First-principles data

According to r2SCAN+rVV10, In2Ca5As6 (space group No. 55) has an electrons per atom (filled shells, In 5s) of 1.1, a band centre from the valence band top (filled shells, In 5s) of -6.58 eV, an electrons per atom (filled shells, In 5p) of 2.0, an electrons per atom (filled shells, As 4s) of 1.7, a band centre from the valence band top (filled shells, As 4s) of -10.43 eV and an electrons per atom (filled shells, As 4p) of 4.3. At the DFT-r2SCAN level, Y5Hf3N8 (space group R-3m) shows an electrons per atom (filled shells, Y 4d) of 1.6, a band centre from the Fermi level (filled shells, Y 4d) of -3.95 eV, an electrons per atom (filled shells, Hf 5d) of 2.1, a band centre from the Fermi level (filled shells, Hf 5d) of -4.40 eV, an electrons per atom (filled shells, N 2p) of 4.2 and a band centre from the Fermi level (filled shells, N 2p) of -4.35 eV. At the DFT-r2SCAN level, Y2Ni3 (space group Cmce) shows an electrons per atom (filled shells, Y 4d) of 2.2, a band centre from the Fermi level (filled shells, Y 4d) of -2.31 eV, an electrons per atom (filled shells, Ni 3d) of 8.9 and a band centre from the Fermi level (filled shells, Ni 3d) of -1.93 eV. At the r2SCAN+U+rVV10 level, NiI2F2 (space group Cmmm) shows an electrons per atom (filled shells, Ni 3d) of 8.2, a band centre from the Fermi level (filled shells, Ni 3d) of -3.65 eV, an electrons per atom (filled shells, I 5p) of 4.8, a band centre from the Fermi level (filled shells, I 5p) of -2.44 eV, an electrons per atom (filled shells, F 2p) of 5.7 and a band centre from the Fermi level (filled shells, F 2p) of -3.19 eV. According to r2SCAN+rVV10, Co2CsSe3 (space group No. 63) has an electrons per atom (filled shells, Cs 5p) of 6.0, a band centre from the Fermi level (filled shells, Cs 5p) of -8.60 eV, an electrons per atom (filled shells, Co 3d) of 7.5, a band centre from the Fermi level (filled shells, Co 3d) of -3.14 eV, an electrons per atom (filled shells, Se 4p) of 4.7 and a band centre from the Fermi level (filled shells, Se 4p) of -3.20 eV. At the DFT-r2SCAN level, Os2LaB2 (space group No. 70) shows an electrons per atom (filled shells, La 5d) of 2.0, a band centre from the Fermi level (filled shells, La 5d) of -2.87 eV, an electrons per atom (filled shells, La 4f) of 0.2, a band centre from the Fermi level (filled shells, La 4f) of -1.66 eV, an electrons per atom (filled shells, Os 5d) of 6.9 and a band centre from the Fermi level (filled shells, Os 5d) of -2.76 eV. According to DFT-r2SCAN, Ga2Al4O8(O2) (space group Pnnm) has an electrons per atom (filled shells, O 2p) of 5.0 and a band centre from the valence band top (filled shells, O 2p) of -2.65 eV. At the r2SCAN+U level, Na3FeS3O12 (space group No. 148) shows an electrons per atom (filled shells, Fe 3d) of 5.6, a band centre from the valence band top (filled shells, Fe 3d) of -5.89 eV, an electrons per atom (filled shells, S 3p) of 1.2, a band centre from the valence band top (filled shells, S 3p) of -6.08 eV, an electrons per atom (filled shells, O 2p) of 4.9 and a band centre from the valence band top (filled shells, O 2p) of -2.87 eV. According to r2SCAN+rVV10, Pt3P2S8 (space group No. 164) has an electrons per atom (filled shells, Pt 5d) of 8.7, a band centre from the valence band top (filled shells, Pt 5d) of -2.32 eV, an electrons per atom (filled shells, P 3p) of 2.8, an electrons per atom (filled shells, S 3p) of 4.4 and a band centre from the valence band top (filled shells, S 3p) of -3.47 eV. At the r2SCAN+rVV10 level, C28H16Br4N4 (space group No. 2) shows an electrons per atom (filled shells, C 2p) of 2.7, a band centre from the valence band top (filled shells, C 2p) of -4.78 eV, an electrons per atom (filled shells, H 1s) of 0.7, a band centre from the valence band top (filled shells, H 1s) of -5.66 eV, an electrons per atom (filled shells, N 2p) of 3.5 and a band centre from the valence band top (filled shells, N 2p) of -3.75 eV. At the r2SCAN+rVV10 level, Ba3S4I2 (space group No. 15) shows an electrons per atom (filled shells, Ba 5p) of 6.0, a band centre from the valence band top (filled shells, Ba 5p) of -12.37 eV, an electrons per atom (filled shells, S 3p) of 4.8, a band centre from the valence band top (filled shells, S 3p) of -2.36 eV, an electrons per atom (filled shells, I 5p) of 5.7 and a band centre from the valence band top (filled shells, I 5p) of -2.09 eV. At the DFT-r2SCAN level, Al3GaCu6 (space group No. 11) shows an electrons per atom (filled shells, Cu 3d) of 9.7, a band centre from the Fermi level (filled shells, Cu 3d) of -3.79 eV, an electrons per atom (filled shells, Ga 4s) of 1.2, a band centre from the Fermi level (filled shells, Ga 4s) of -7.32 eV, an electrons per atom (filled shells, Ga 4p) of 2.8 and a band centre from the Fermi level (filled shells, Ga 4p) of -4.11 eV. At the DFT-r2SCAN level, Pt7InGe2Bi2 (space group No. 139) shows an electrons per atom (filled shells, Bi 6p) of 3.0 and a band centre from the Fermi level (filled shells, Bi 6p) of -3.47 eV. According to DFT-r2SCAN, IrNb4Ti4 (space group No. 139) has an electrons per atom (filled shells, Ti 3d) of 2.8, a band centre from the Fermi level (filled shells, Ti 3d) of -1.42 eV, an electrons per atom (filled shells, Nb 4d) of 4.4, a band centre from the Fermi level (filled shells, Nb 4d) of -1.65 eV, an electrons per atom (filled shells, Ir 5d) of 8.0 and a band centre from the Fermi level (filled shells, Ir 5d) of -3.39 eV. According to DFT-r2SCAN, Cu5Ni5Sr2 (space group No. 47) has an electrons per atom (filled shells, Ni 3d) of 9.0, a band centre from the Fermi level (filled shells, Ni 3d) of -1.38 eV, an electrons per atom (filled shells, Cu 3d) of 9.8 and a band centre from the Fermi level (filled shells, Cu 3d) of -2.96 eV. At the DFT-r2SCAN level, Sr2Zn3Ge (space group Pmm2) shows an electrons per atom (filled shells, Zn 3d) of 10, a band centre from the Fermi level (filled shells, Zn 3d) of -7.32 eV, an electrons per atom (filled shells, Ge 4s) of 1.7, a band centre from the Fermi level (filled shells, Ge 4s) of -8.13 eV, an electrons per atom (filled shells, Ge 4p) of 4.3 and a band centre from the Fermi level (filled shells, Ge 4p) of -1.86 eV.